1. Pt4RhCu5 (space group C2/m, #12): PBEsol+DMFT Sommerfeld parameter γ 28.25 mJ/(mol K²)
2. YNiAl4Ge2 (space group R-3m): DFT-r2SCAN heat capacity Cv at 50 K 32.8 J/(mol K), heat capacity Cv at 100 K 96.8 J/(mol K), heat capacity Cv at 200 K 160.0 J/(mol K), heat capacity Cv at 298 K 180.0 J/(mol K), heat capacity Cv at 600 K 194.4 J/(mol K), heat capacity Cv at 1000 K 197.6 J/(mol K)
3. Ca2InN (space group Cmcm): r2SCAN, harmonic, at constant volume constant-volume heat capacity at 298 K (r2SCAN, harmonic approximation) 89.6 J/(mol K)
4. Y3Cu2Zn4 (space group C2/m, #12): DFT-r2SCAN hull distance 22 meV/atom, cohesive energy 3.25 eV per atom, density of states at the Fermi energy 0.78 per eV per atom, unrenormalized Sommerfeld coefficient γ0 16.65 mJ/(mol K²), crystal density 6.24 g/cm^3